Calculated properties

NaSb₃O₄Cl₂ (Amm2) / r2SCAN+rVV10 / unit cell volume (20 atoms): 333.4 Å³ / volume per atom: 16.67 Å³
cadmium zinc sulfide (CdZn₂S₃) (Cmc2₁) / PET-MAD-S 1.6 (machine-learned potential) / unit cell volume: 513.0 Å³ / number of formula units Z: 4
Be₃Hg₂Se₃Te₂ (Cm) / MACE-MPA-0 (machine-learned potential) / cell volume (Z = 2): 481.2 Å³
tantalum tungsten nitride (TaW₂N₃) (P4/mmm) / DFT-HSE06 / volume of the unit cell (Z = 1): 70.28 Å³
ZrFePb2O6 (Fm-3m) / DFT-r2SCAN / volume of the unit cell (40 atoms): 502.9 Å³
BaAl2SnO6 (R32) / SevenNet-0 (machine-learned potential) / unit-cell volume (hexagonal axes): 344.3 Å³ / number of atoms in the cell: 30 / volume per atom: 11.48 Å³
barium magnesium nitride (Ba₂MgN₂) (I4/mmm) / DFT-PBEsol / conventional cell volume: 231.4 Å³ / number of atoms in the cell: 10
Au-Al compound Au₂Al (C2/m) / DFT-HSE06 / volume of the conventional unit cell (12 atoms): 203.0 Å³
lutetium copper silicide (LuCu₂Si) (Cmcm) / DFT-r2SCAN / unit cell volume: 247.4 Å³ / number of formula units Z: 4
ilmenite-type SnMnO3 (R-3) / DFT-PBEsol / unit-cell volume (hexagonal axes, Z = 6): 357.9 Å³
La-Mg compound La₆Mg₂₃ (Fm3̄m) / DFT-r2SCAN / volume of the conventional unit cell (Z = 4): 3089 Å³
Ac-Mg-Zn-In compound AcMgZn₂In (I4̄m2) / DFT-r2SCAN / cell volume V (Z = 2): 237.5 Å³ / volume per atom: 23.75 Å³
BaSrAu4Ag2Zn4 (C2/m) / PET-OMat-S (machine-learned potential) / unit cell volume: 530.0 Å³ / number of formula units Z: 2
In₃AlNP₃ (Cm) / DFT-PBEsol / unit cell volume (16 atoms): 337.2 Å³
zircon-type scandium arsenate (I4₁/amd) / SevenNet-0+D3(BJ) (machine-learned potential) / volume of the conventional unit cell (Z = 4): 282.0 Å³
tantalum vanadium platinum selenide (TaVPt₂Se₈) (P1̄) / rVV10 / unit cell volume (12 atoms): 272.9 Å³
scandium cobalt iridium boride (Sc₂Co₃Ir₃B₄) (Cmmm) / GAM / unit-cell volume (24 atoms): 276.3 Å³ / volume per atom: 11.51 Å³
lanthanum ruthenium silicide (LaRu₂Si₂) (I4/mmm) / DFT-PBEsol / cell volume (10 atoms): 174.1 Å³ / volume per atom: 17.41 Å³
Cs2MgPbTe4 (I-42m) / PBEsol+D3 / volume of the conventional unit cell (Z = 2): 586.4 Å³ / volume per atom: 36.65 Å³
tin magnesium oxide (SnMgO₂) (P4mm) / rVV10 / conventional cell volume (Z = 1): 72.44 Å³
GaAl₃CdZnO₈ (P1̄) / DFT-PBEsol / conventional cell volume: 143.5 Å³ / number of formula units Z: 1 / volume per atom: 10.25 Å³
Sr-Au-In compound SrAu₆In₄ (P6̄) / DFT-r2SCAN / unit cell volume: 242.8 Å³ / number of formula units Z: 1
barium lead arsenide (BaPb₈As₆) (R3̄) / r2SCAN+rVV10 / volume of the conventional unit cell (hexagonal axes, Z = 3): 1365 Å³ / volume per atom: 30.33 Å³
In3GaSe6 (R3) / DFT-PBEsol / cell volume V (hexagonal axes): 729.4 Å³ / number of formula units Z: 3 / volume per atom: 24.31 Å³
frankdicksonite (barium fluoride) / WC / unit cell volume: 232.0 Å³ / number of atoms in the cell: 12 / volume per atom: 19.33 Å³
TaI₂Cl₂ (Immm) / optB86b-vdW / unit cell volume (Z = 4): 599.4 Å³ / volume per atom: 29.97 Å³
Ni-Pd-Zn compound NiPdZn₂ (Pmmm) / DFT-r2SCAN / unit cell volume (4 atoms): 51.08 Å³
silver antimony selenide (P4/mmm) / DFT (LDA) / volume of the unit cell: 90.70 Å³ / number of atoms in the cell: 4 / volume per atom: 22.68 Å³
lanthanum gold tin arsenide (La₂Au₂SnAs) (P6̄m2) / DFT-PBE / conventional cell volume (6 atoms): 153.7 Å³ / volume per atom: 25.62 Å³
thiourea (P4/nmm) / SevenNet-0+D3(BJ) (machine-learned potential) / conventional cell volume (Z = 2): 164.3 Å³ / volume per atom: 10.27 Å³
Sr-Sc-Zn compound SrScZn₃ (R3̄m) / r2SCAN+rVV10 / unit cell volume (hexagonal axes, 30 atoms): 697.8 Å³
barium hafnium ruthenium oxide (BaHf₇RuO₁₆) (P1) / DFT-r2SCAN / conventional cell volume (25 atoms): 314.8 Å³